Computed values

Ni4GaGe3 (Im-3m, #229)
functional: PBEsol+DMFT
largest long-lived d-shell local moment in the paramagnetic state: 0.036 μB
max. instantaneous d moment: 0.957 μB
mass enhancement factor: 1.166

Ru5Pt (P-62m, #189)
functional: DFT (r2SCAN)
absorption cross section per particle volume (C_abs/V) for a small sphere immersed in water, 400 to 700 nm: 5.8 μm²/μm³
absorption cross section per particle volume (C_abs/V) for a small sphere immersed in water, 700 to 1350 nm: 2.3 μm²/μm³

Heusler MgYZn2
functional: DFT (r2SCAN)
EPC constant λ: 0.304
electron mean free path at 300 K: 12.12 nm

ordered Hf2.5Ti2.5Ge3 (Amm2, #38)
functional: DFT (r2SCAN)
V/N: 17 Å³/atom

CaPdAlSi2 (I-4m2, #119), (112) face
functional: the study of adsorption in HSE06 (starting from r2SCAN's structures)
hybrid-DFT (HSE06) adsorption energy for *O: -1.37 eV

C4H7K3O12P2 (P-1, #2)
functional: r2SCAN+rVV10 shifted to the HSE06 gap
refractive index in the long-wavelength limit: 1.52
ion-clamped dielectric constant: 2.32
RI at 589 nm: 1.53
long-wavelength refractive-index anisotropy: 0.094
Δn at 589 nm: 0.098
Abbe number (ν_d): 75

C13H11ClN2O2 (P-1, #2)
functional: DFT (r2SCAN)
r2SCAN E_g w/o SOC: 3.39 eV

SrNi(SO4)2 (R-3, #148)
functional: r2SCAN+U
principal EFG component V_zz at the Sr site: 2.48 ×10²¹ V/m²
quadrupole asymmetry parameter for strontium: 0.00
modulus of the strontium nuclear quadrupole coupling e²Qq/h: 18.3 MHz
maximum strontium nuclear quadrupole resonance (NQR) frequency: 3.05 MHz
principal EFG component V_zz at the Ni site: -0.56 ×10²¹ V/m²
quadrupole asymmetry parameter for nickel: 0.00

cubic zinc telluride (110) on cubic zinc sulfide (110)
functional: r2SCAN+rVV10
interface separation energy: 0.17 J m-2
shortest interatomic distance across the interface: 3.57 Å
interfacial dipole energy: -0.06 eV

Mg2HgSeTe2 (Cm)
functional: HSE12s
calculated E_g: 1.9 eV

La8RhCu2 (C2/m)
functional: DFT (r2SCAN)
principal EFG component V_zz at the Rh site: -4.22 ×10²¹ V/m²
quadrupole asymmetry parameter for rhodium: 0.74
principal EFG component V_zz at the Cu site: -2.27 ×10²¹ V/m²
quadrupole asymmetry parameter for copper: 0.51
modulus of the copper nuclear quadrupole coupling e²Qq/h: 12.1 MHz
maximum copper nuclear quadrupole resonance (NQR) frequency: 6.29 MHz

CaRuRhB2 (I-4m2, #119)
functional: DFT (r2SCAN)
mean Bader basin volume V_Bader of Ca: 13.9 Å³
mean Bader basin volume V_Bader of Ru: 19.3 Å³
mean Bader basin volume V_Bader of Rh: 19.0 Å³
mean Bader basin volume V_Bader of B: 12.0 Å³

monoclinic Ga2O3, carbon–vacancy defect pair (C_{O}–v_{O})
functional: hybrid DFT (HSE06)
remark: the host may rearrange around C_O–v_O(+4); the host may rearrange around C_O(+2)
pairing energy (isolated defects minus complex) for (C_{O}-v_{O})^{••••} formed from C_{O}^{••} + v_{O}^{••}: -0.61 eV

Sc3Mg2Pt3 (P63/mcm)
functional: DFT (r2SCAN)
bare Drude plasma energy: 3.16 eV
minimum unscreened plasma energy over polarizations: 2.96 eV
ħω of the lowest plasmon: 11.35 eV
plasmonic FOM (−Re ε/Im ε) at 633 nm: 0.47
absorptance averaged over the solar spectrum in the opaque limit: 39 %
visible light transmittance of a 10 nm film: 34 %

CaPtTeO6 (P312, #149), at 600 K
functional: DFT (r2SCAN)
lattice thermal conductivity along the a axis within a single 100 nm grain: 6.8 W/mK
b-axis lattice thermal conductivity of a single 100 nm grain: 6.8 W/mK
intragranular κ_lat along the c axis (grain size 100 nm): 2.0 W/mK

FePt6Cu (Fm-3m)
functional: DFT (r2SCAN)
local magnetic moment on Fe: 3.54 μB
local magnetic moment on Pt: 0.21 μB
local magnetic moment on Cu: -0.09 μB

CaNbO3 (Pnma, #62)
functional: DFT (r2SCAN)
visible light transmittance of a 10 nm film: 96 %
spectral width of the hyperbolic regime: 0.00 eV
average interband ε₂ between 800 and 2500 nm: 1.9

β1-Cu3Al, +2% uniaxial strain along [001], other dimensions held
functional: DFT (r2SCAN)
N(E) within ~0.2 eV of E_F: 0.258 states/eV per atom
⟨v_F⟩: 12.20 10⁵ m/s
elastic strain energy: 2.838 meV per atom
uniaxial tensile stress (negative in compression): 3.329 GPa

ordered In0.8Ga0.2P (I-4m2, #119), (100) face, 4.1 Å film
functional: r2SCAN+D3(BJ)
E_vac − E_VBM: 5.5 eV

Ra3BaO4 (Cmmm, #65)
functional: DFT (PBEsol)
lowest ω_opt(Γ) (< 0 if imaginary): -46.51 cm^-1
ε_∞ (isotropic average): 4.357
static refractive index n(0) averaged over directions: 2.087

ordered Sr0.5Ca1.5ZnNAs (Pm, #6)
functional: GLLB-SC
calculated smallest valence-to-conduction band gap at the same k-point: 1.894 eV

NbAuZn4 (P6/mmm, #191)
functional: DFT (r2SCAN)
modulus of the zinc nuclear quadrupole coupling e²Qq/h: 17.7 MHz
maximum zinc nuclear quadrupole resonance (NQR) frequency: 5.32 MHz

Sc3AgGa (Cmcm, #63)
functional: DFT (r2SCAN)
resistivity × MFP, worst axis: 33.4 ×10⁻¹⁶ Ω m²
current spin polarization: -6 %

CrNbSe4 (P2/m, #10)
functional: r2SCAN+rVV10
logarithmic derivative of the magnetic moment with respect to volume: 0.19
bulk modulus under hydrostatic loading: 30.4 GPa

PdSiTe4 (C2/m, #12)
functional: r2SCAN+rVV10
average interband ε₂ between 800 and 2500 nm: 28

C4H5N3 (C2/c, #15)
functional: r2SCAN+rVV10
H–N nearest-neighbor distance: 1.02 Å
C–H nearest-neighbor distance: 1.08 Å
C–N nearest-neighbor distance: 1.33 Å

RbLiPa2S5 (I4/mcm, #140)
functional: DFT (r2SCAN)
saturation magnetization: 0.11 T

LiClO4·H2O (C2/c, #15)
functional: DFT (r2SCAN)
elastic constant C46: 0.1 GPa

CuFeAsO6 (C2/c, #15), at 300 K
functional: r2SCAN+U
lattice thermal conductivity along the a axis within a single 100 nm grain: 9.4 W/mK
b-axis lattice thermal conductivity of a single 100 nm grain: 9.5 W/mK
intragranular κ_lat along the c axis (grain size 100 nm): 4.8 W/mK

BaRhIrSn2 (F222, #22)
functional: r2SCAN+SOC
N(E) within ~0.4 eV of E_F: 0.428 states/eV per atom

Ti3Co3NiPtAl2 (Cm, #8), -1.2% uniaxial strain along [010]
functional: DFT (PBEsol)
N(E) within ~0.2 eV of E_F: 0.719 states/eV per atom
spin polarization near E_F: 7.42 %
largest on-site spin moment: 0.703 μB
elastic strain energy: 1.173 meV per atom
uniaxial tensile stress (negative in compression): -2.193 GPa

HfTe3 (P2_1/m, #11), dilute Mn impurity
functional: r2SCAN+rVV10
remark: it replaces Hf; with a chemical potential of -2.89 eV for the replaced atom
heat of solution ΔH_sol from the pure element: -0.15 eV